DFT results

Formula & Symmetry & Case & Method & Result \\
\hline
LiEuVF$_{6}$ & C2/c, no. 15 & - & r2SCAN+U & E$_{hull}$ 36 meV per atom; N(E$_{F}$) 0.69 per eV per atom; unrenormalised electronic heat capacity coefficient 14.58 mJ/(mol K²); mass per unit volume 4.50 g/cm3 \\
HfTiMnFe & P4mm, no. 99 & - & DFT (r2SCAN) & E$_{hull}$ 85 meV per atom; crystal binding energy relative to isolated atoms 4.84 eV atom⁻¹; N(E$_{F}$) 1.02 per eV per atom; unrenormalised electronic heat capacity coefficient 9.60 mJ/(mol K²); mass per unit volume 8.97 g/cm3; formation enthalpy with spin-orbit coupling -0.108 eV atom⁻¹ \\
ScNb$_{4}$Fe$_{5}$ & P4/mmm, no. 123 & +2.4% [100] uniaxial strain & PBEsol+DMFT & Sommerfeld constant 63.93 mJ/(mol K²) \\
CaEuV$_{2}$O$_{8}$ & I$\bar{4}$m2, no. 119 & - & DFT (r2SCAN) & E$_{hull}$ 115 meV per atom; crystal binding energy relative to isolated atoms 5.79 eV atom⁻¹; N(E$_{F}$) 0.56 per eV per atom; unrenormalised electronic heat capacity coefficient 15.8 mJ/(mol K²); mass per unit volume 4.20 g/cm3 \\
ScZrRu$_{2}$ & P4/mmm, no. 123 & - & PBEsol+DMFT & Sommerfeld constant 3.684 mJ/(mol K²) \\
Ag$_{3}$Mg$_{4}$F$_{12}$ & Im$\bar{3}$, no. 204 & - & DFT (r2SCAN) & C$_{V}$ at 50 K 86 J/(mol K); C$_{V}$ at 100 K 205 J/(mol K); C$_{V}$ at 200 K 350 J/(mol K); C$_{V}$ at 298 K 408 J/(mol K); C$_{V}$ at 600 K 456 J/(mol K); C$_{V}$ at 1000 K 467 J/(mol K) \\
V$_{4}$WIr$_{5}$ & P4/mmm, no. 123 & - & PBEsol+DMFT & Sommerfeld constant 28.34 mJ/(mol K²) \\
Ni$_{5}$S$_{4}$ & I$\bar{4}$2m, no. 121 & - & DFT (r2SCAN) & E$_{hull}$ 62 meV per atom; crystal binding energy relative to isolated atoms 4.29 eV atom⁻¹; N(E$_{F}$) 0.82 per eV per atom; unrenormalised electronic heat capacity coefficient 17.46 mJ/(mol K²); mass per unit volume 5.39 g/cm3 \\
hexagonal Ni$_{3}$N & - & -2% [11$\bar{2}$0] uniaxial strain & PBEsol+DMFT & Sommerfeld constant 8.076 mJ/(mol K²) \\
Sc$_{4}$Bi$_{2}$AsSe & P2/m, no. 10 & - & DFT (r2SCAN) & E$_{hull}$ 52 meV per atom; crystal binding energy relative to isolated atoms 4.52 eV atom⁻¹; N(E$_{F}$) 0.35 per eV per atom; unrenormalised electronic heat capacity coefficient 6.64 mJ/(mol K²); mass per unit volume 6.61 g/cm3; formation enthalpy with spin-orbit coupling -1.246 eV atom⁻¹ \\
MgNi2IrB & P4/mmm & - & DFT (r2SCAN) & E$_{hull}$ 56 meV per atom; crystal binding energy relative to isolated atoms 5.20 eV atom⁻¹; N(E$_{F}$) 0.10 per eV per atom; unrenormalised electronic heat capacity coefficient 1.20 mJ/(mol K²); mass per unit volume 9.51 g/cm3; formation enthalpy with spin-orbit coupling -0.322 eV atom⁻¹ \\
Cu5O2(PO4)2 & P-1 & - & DFT (r2SCAN) & S$_{vib}$(50 K) 29 J/(mol K); S$_{vib}$(100 K) 92 J/(mol K); S$_{vib}$(200 K) 218 J/(mol K); S$_{vib}$(298 K) 325 J/(mol K); S$_{vib}$(600 K) 564 J/(mol K); S$_{vib}$(1000 K) 765 J/(mol K) \\
NbGa & I4$_{1}$/amd, no. 141 & - & DFT (r2SCAN) & E$_{hull}$ 22 meV per atom; crystal binding energy relative to isolated atoms 5.04 eV atom⁻¹; N(E$_{F}$) 0.25 per eV per atom; unrenormalised electronic heat capacity coefficient 1.18 mJ/(mol K²); mass per unit volume 8.17 g/cm3 \\
NiPt$_{2}$Te$_{6}$ & R$\bar{3}$, no. 148 & - & PBEsol+DMFT & Sommerfeld constant 13.941 mJ/(mol K²) \\
Zr3Mn2Ga6 & Pmmn & - & r2SCAN, quasi-harmonic to first order, at constant pressure, with the electrons' part, if any & r2SCAN isobaric heat capacity at 300 K 267 J/(mol K) \\
ScCo$_{3}$B$_{2}$ & P6/mmm, no. 191 & - & PBEsol+DMFT & Sommerfeld constant 8.274 mJ/(mol K²) \\
VRu$_{4}$Ge$_{3}$ & I4/mmm, no. 139 & - & PBEsol+DMFT & Sommerfeld constant 21.352 mJ/(mol K²) \\
AgZn7Al12 & R-3 & - & DFT (r2SCAN) & E$_{hull}$ 117 meV per atom; crystal binding energy relative to isolated atoms 2.71 eV atom⁻¹; N(E$_{F}$) 0.39 per eV per atom; unrenormalised electronic heat capacity coefficient 18.4 mJ/(mol K²); mass per unit volume 4.57 g/cm3 \\
beta′-CuZn & - & - & DFT (r2SCAN) & S$_{vib}$(50 K) 8.4 J/(mol K); S$_{vib}$(100 K) 26.0 J/(mol K); S$_{vib}$(200 K) 54.0 J/(mol K); S$_{vib}$(298 K) 72.4 J/(mol K); S$_{vib}$(600 K) 106.4 J/(mol K); S$_{vib}$(1000 K) 131.8 J/(mol K) \\
Sc$_{6}$Ni$_{5}$Cu & Cmmm, no. 65 & - & DFT (r2SCAN) & E$_{hull}$ 3 meV per atom; crystal binding energy relative to isolated atoms 4.71 eV atom⁻¹; N(E$_{F}$) 0.66 per eV per atom; unrenormalised electronic heat capacity coefficient 18.7 mJ/(mol K²); mass per unit volume 5.49 g/cm3 \\
ZrOSe & P4/nmm, no. 129 & - & DFT (PBEsol) & S at 298.15 K 71.52 J/(mol K) \\
Hf3NiIr2Al3 & P-62m & - & DFT (r2SCAN) & E$_{hull}$ 0.0 meV per atom; crystal binding energy relative to isolated atoms 6.32 eV atom⁻¹; N(E$_{F}$) 0.31 per eV per atom; unrenormalised electronic heat capacity coefficient 6.48 mJ/(mol K²); mass per unit volume 11.9 g/cm3; formation enthalpy with spin-orbit coupling -0.910 eV atom⁻¹ \\
K2CuTaSe4 & Fddd & - & r2SCAN+rVV10 & S$_{vib}$(50 K) 61.6 J/(mol K); S$_{vib}$(100 K) 145.6 J/(mol K); S$_{vib}$(200 K) 261.6 J/(mol K); S$_{vib}$(298 K) 336.8 J/(mol K); S$_{vib}$(600 K) 472.8 J/(mol K); S$_{vib}$(1000 K) 573.6 J/(mol K) \\
YLuCo$_{4}$Ge$_{4}$ & Cmmm, no. 65 & - & PBEsol+DMFT & Sommerfeld constant 18.04 mJ/(mol K²) \\